DFT results

cubic KCl(100) on a chalcopyrite CuInTe₂(001) substrate
functional: r²SCAN+rVV10
work of separation: 0.163 J/m²
shortest distance across: 3.35 Å
interface dipole: -0.463 eV

a-Al₀.₉₂Si₀.₀₈O₁.₅₄
functional: r²SCAN+rVV10
remark: a learned potential made the glass
harmonic heat capacity (500 K): 1.01 J/(g K)
harmonic heat capacity (600 K): 1.07 J/(g K)

LaVO₄ (lanthanum vanadium oxide) [I4₁/a, no. 88]
functional: r²SCAN shifted to the HSE06 gap
onset of direct absorption at 1 per μm: 4.84 eV
theoretical onset above band gap: 0.15 eV
onset of direct absorption at 10 per μm: 4.95 eV
direct absorption at 589 nm: 0.00 per μm
efficiency of an ideal solar cell 0.5 μm thick by direct absorption: 0.0 %

TlErIn2Br6 [R3]
functional: r²SCAN+rVV10
volume: 34.7 Å³ per atom

ZnBeTe₂ (zinc beryllium telluride) [P-4m2, no. 115], (1 1 2) slab
functional: r2SCAN
surface energy: 0.35 J/m²

NdNi₂As₂ (neodymium nickel arsenide) [P4/nmm, no. 129]
functional: r2SCAN
resistivity at 300 K: 30.0 μΩ cm

diamond cubic Si [Fd-3m]
functional: r2SCAN
theoretical smallest direct gap: 2.756 eV
observed: smallest direct gap = 3.4 eV (300 K)

Au-Zn-Ga compound Au₆Zn₈Ga [R-3, no. 148], (10-11) slab, 11.9 Å thin film
functional: r²SCAN+SOC
remark: doubtful: the cells may differ in a second way, such as a distortion that only some of them made, so their differences needn't come from the stated change
surface energy: 0.99 J/m²

Rh-Sn compound RhSn₂ [Fm-3m, no. 225]
functional: LAK
remark: doubtful
density of states within about 0.4 eV of the Fermi level: 0.434 states/eV per atom

Ti2NbTe6 [C2/m]
functional: rVV10
volume: 28.7 Å³ per atom

CuRhSiS₄ [Imma, no. 74]
functional: r2SCAN
elastic constant (C44): 79.8 GPa
elastic constant (C55): 80.2 GPa
elastic constant (C66): 50.2 GPa

Li₃Nb₄VO₁₂ (lithium niobium vanadium oxide) [P1, no. 1]
functional: HSE06
theoretical gap of one spin: 1.37 eV

amorphous Al₀.₇Ba₀.₃O₁.₃₅ gate dielectric on 4H-SiC
functional: r²SCAN with hybrid band edges
remark: a learned potential made the glass
hole barrier: 2.291 eV

Sr₂BiAuO₆ (strontium bismuth gold oxide) [C2/m, no. 12]
functional: r2SCAN
elastic constant (C11): 133 GPa
elastic constant (C12): 57.9 GPa
elastic constant (C13): 54.6 GPa
elastic constant (C22): 182 GPa
elastic constant (C23): 116 GPa
elastic constant (C33): 232 GPa

In(TeO₃)F [P2₁/c, no. 14], CB electrons
functional: HSE06 with spin–orbit coupling
highest power factor over relaxation time (300 K): 9.2 ×10¹⁰ W/(m K² s)
highest power factor over relaxation time (600 K): 21 ×10¹⁰ W/(m K² s)
highest power factor over relaxation time (900 K): 30 ×10¹⁰ W/(m K² s)

MoO₃ (molybdenum oxide) [Pna2₁, no. 33], Oᵢ
functional: r²SCAN with HSE06 band edges
unpaired electrons (charge +2): 0.00
unpaired electrons (charge +1): 1
unpaired electrons (charge 0): 0.00
unpaired electrons (charge -2): 0.00

SrIrGa4 [Pmma]
functional: r2SCAN
bulk modulus: 72 GPa

I4/mcm Zr2Ni(211) on P42/mnm ZnSb2O6(100)
functional: r²SCAN+rVV10
remark: this method failed a lab check: work of separation
work of separation: 5.28 J/m²

Nb₂Rh₂InSb (niobium rhodium indium antimonide) [I-42d, no. 122]
functional: HSE06 with spin–orbit coupling
undoped Seebeck coefficient (a, 600 K): 40 μV/K
undoped Seebeck coefficient (a, 900 K): 56 μV/K
undoped Seebeck coefficient (c, 600 K): -517 μV/K
undoped Seebeck coefficient (c, 900 K): -379 μV/K

Li2Mn2Si2O7 [Ama2], gap: HSE06, wavelength: 248, period: 100, width: 30, height: 150
functional: Meep, on r²SCAN+U+rVV10 with the gap of HSE06
wire-grid extinction ratio at 248 nm: 0.6 dB
wire-grid transmittance at 248 nm: 96 %

C2/c Nb2O5(001) on P63/mmc AgAlO2(11-20)
functional: r²SCAN+rVV10 with HSE06 band edges
valence offset (film less substrate): -1.20 eV
conduction offset (film less substrate): 0.0283 eV

orthorhombic Cu₃Sn(021) on a rhombohedral Sb₂Te₃(0001) substrate
functional: r²SCAN+rVV10
shortest distance across: 2.68 Å
interface dipole: 0.14 eV

MgZn₇O₈ (magnesium zinc oxide) [Cm, no. 8]
functional: PBE0@PBE
theoretical smallest direct gap: 3.589 eV

Sc-Hf-Zn compound ScHfZn₂ [P4/mmm, no. 123]
functional: r2SCAN
colour CIELAB (L*): 77
colour CIELAB (a*): -1
colour CIELAB (b*): 2
colour CIELAB (C*): 3